DFT results

formula & symmetry & case & method & remark & result \\
\hline
diopside (calcium magnesium metasilicate) & - & P_Si, in the growth environment that most promotes this defect & r2SCAN with HSE06 band edges & further charges may be stable & formation energy (EF = Eg/2) 0.42 eV \\
monoclinic Cs2RbCo(CN)6(001) surface & P2_1/c, No. 14 & outermost layer a half layer of Cs2N2, subsurface C, from the bulk band edges & hybrid DFT (HSE06) & - & surface ionization potential 7.65 eV \\
monoclinic Mn5Ga6 & C2/m, No. 12 & - & DFT (r2SCAN) & - & vibrational Helmholtz free energy at 50 K 30 meV atom⁻¹; vibrational Helmholtz free energy at 100 K 26 meV atom⁻¹; vibrational Helmholtz free energy at 200 K 8 meV atom⁻¹; vibrational Helmholtz free energy at 298 K -21 meV atom⁻¹; vibrational Helmholtz free energy at 600 K -155 meV atom⁻¹; vibrational Helmholtz free energy at 1000 K -391 meV atom⁻¹ \\
zinc-blende Si0.5Ge0.5 & - & nearest-neighbor F_i–Ga_Si pair, ordered alloy structure & hybrid DFT (HSE06) & Ga_Si–F_i(0) can rearrange into a lower defect; Ga_Si–F_i can rearrange into a lower defect; F_i can rearrange into a lower defect & association energy (positive means attraction) for EF = Ev + Eg/2 0.08 eV; association energy (positive means attraction) for neutral pair from neutral constituents 1.17 eV \\
orthorhombic SrAgZn & Imm2, No. 44 & - & DFT (r2SCAN) & metallic, and in good metals electrons carry most of the heat & Wiedemann–Franz estimate of κe at T = 300 K 29 W/m-K; Pugh's ductility index (B/G) 2.38; longitudinal wave velocity 3.27 km s⁻¹; speed of sound (transverse waves) 1.69 km s⁻¹; mean sound velocity vm 1.90 km s⁻¹; Debye temperature (ΘD) 194 K; minimum phonon thermal conductivity 0.44 W/m-K \\
orthorhombic Cu3PTe4 & Pmn2_1, No. 31 & - & r2SCAN+rVV10 & - & shear modulus 28 GPa; Young's modulus of elasticity 72 GPa \\
orthorhombic Hg3Zn2Be5Te10 & C222, No. 21 & - & r2SCAN with spin-orbit coupling & - & valence-band-edge spin splitting calculated with r²SCAN 0.000 meV; linear spin-splitting coefficient at the valence band maximum (r2SCAN) 0.06 eV Å; Rashba contribution to the spin texture at the valence band edge (r2SCAN) 0.00 %; proportion of spin along one axis at the top of the valence band (r2SCAN meta-GGA) 70 %; overall single-axis fraction of the VBM spin texture (r2SCAN) 51 % \\
alpha-alumina & R-3c, No. 167 & nearest-neighbor V_O–V_O pair & hybrid DFT (HSE06) & v_O–v_O(-4) may not be converged; the host may rearrange around v_O–v_O(-4) & magnetic moment (q = -4) 0 μ_B \\
FrH4I3 & C2/m & - & r2SCAN+rVV10 & - & E above hull 32 meV atom⁻¹; density ρ 3.98 g/cm3; formation energy per atom including spin-orbit coupling -0.426 eV/atom \\
triclinic C13H10Ag3As2NO5 & P-1, No. 2 & - & r2SCAN + SOC & - & valence-band spin splitting Δv 0.00 meV; valence-band spin-splitting constant 0.00 eV Å; conduction-band spin splitting 0.00 meV; conduction band spin splitting parameter αc 0.00 eV Å \\
monoclinic Cs2ZnTeS & P2_1/m, No. 11 & - & r2SCAN+rVV10 & - & electron density-of-states effective mass 0.33 m_0; effective conduction band density of states (300 K) 4.9e+18 cm^-3; energy offset of the second conduction band from the first 0.22 eV; effective hole mass 0.92 m_0; hole density-of-states effective mass 2.5 m_0; valence-band effective DOS at 300 K 1e+20 cm^-3 \\
a-HfO (atomic ratio Hf:O = 33.3:66.7) & - & Na_i, site average, Fermi energy at the valence-band edge, relative to body-centred cubic sodium & DFT (r2SCAN) & the same calculation in HSE06 failed its lab check; a learned potential made the glass & formation energy of the +1 charge state -3.07 eV; formation energy of the 0 charge state 0.88 eV \\
monoclinic Cs3CeSc2S6 & C2/m, No. 12 & - & r2SCAN+rVV10 & - & 3p-projected electron count per S site in the occupied bands 4.9; mean energy of the filled sulfur 3p states measured from the valence band edge -3.36 eV \\
monoclinic SnSi2O6 & C2, No. 5 & - & DFT (LDA) & doubtful: it includes the strain energy of another functional's geometry & ΔH_mix relative to SiO2 (P3221) and SnO2 (P3221) 11.67 meV atom⁻¹ \\
orthorhombic BaCa2S3 & Immm, No. 71 & - & hybrid DFT (HSE06) & - & transverse sound velocity vt of the polycrystalline aggregate 3.160 km s⁻¹; elastic Debye temperature θD 350.1 K \\
WAl & Fd-3m & - & DFT (r2SCAN) & - & density of states at the Fermi energy including spin-orbit interaction 0.16 per eV per atom; cohesive energy with SOC 5.65 eV/atom \\
tetragonal Sr3CaAl2Ir2SbAsO6 & P4mm, No. 99 & spin-orbit: if heavy & Eliashberg theory (on r2SCAN's linear response, with PBEsol's spin-orbit correction) & - & isotropic Migdal–Eliashberg critical temperature 7.4 K; anisotropic Eliashberg Tc (r2SCAN, with any spin-orbit correction) 7.7 K; electron-phonon interaction constant λ 1.30; logarithmic average phonon frequency ω_log in r2SCAN, including any spin-orbit correction 7.4 meV; linear specific heat coefficient γel (r2SCAN, incl. any SOC correction) 21.25 mJ/(mol K²); defect-free London length λL calculated with r2SCAN, including the spin-orbit correction if any 142 nm \\
delafossite silver aluminate & R-3m, No. 166 & (0001)-plane biaxial strain: +0.8% & PET-MAD-S 1.6+D3(BJ) (machine-learned potential) & - & isotropic average of the lattice thermal conductivity tensor at 300 K 42.40 W/m-K; lattice thermal conductivity κ⊥ (normal to c) at 300 K 43.63 W/m-K; c-axis component of the lattice thermal conductivity tensor at 300 K 39.92 W/m-K; isotopically pure lattice thermal conductivity κ_pure at 300 K, averaged over x, y and z 42.91 W/m-K \\
rhombohedral indium & R-3m, No. 166 & - & DFT (r2SCAN) & elastically unstable & elastic tensor component C11 43.8 GPa; elastic tensor component C12 43.0 GPa; elastic tensor component C13 36.4 GPa; elastic tensor component C33 50.4 GPa; elastic tensor component C44 -2.4 GPa; elastic tensor component C14 1.8 GPa \\
orthorhombic SrFe2B6 & Immm, No. 71 & - & DFT (r2SCAN) & - & plasma frequency 1.88 eV; root-mean-square Fermi velocity 2.42 ×10⁵ m/s; resistivity–mean free path product (ρλ) 36.1 ×10⁻¹⁶ Ω m²; ħω_p,min 1.74 eV; largest principal value of ωp 2.07 eV; product of resistivity and electron mean free path along the most favourable axis 29.3 ×10⁻¹⁶ Ω m² \\
LaI3 & - & sheet & PBEsol+SOC & - & conduction band minimum below the vacuum level 3.81 eV \\
Ni2GaS3 & Cc & - & HISS & - & calculated VBM–CBM gap 0.00 eV \\
triclinic C9H6EuN3O7 & P-1, No. 2 & - & r2SCAN+rVV10 & - & mean atomic volume 10.3 Å³ per atom \\
hexagonal NdMgPt & P-62m, No. 189 & - & DFT (r2SCAN) & - & Drude plasma energy 3.5 eV; square root of the mean-square Fermi velocity 0.34 ×10⁶ m/s; logarithmic moment ωln of the Eliashberg function 9.7 meV; Allen–Dynes root-mean-square phonon frequency ω2 12 meV; electron-phonon coupling constant λ times mean square phonon energy 120 meV²; median phonon energy weighted by α²F(ω)/ω 10 meV \\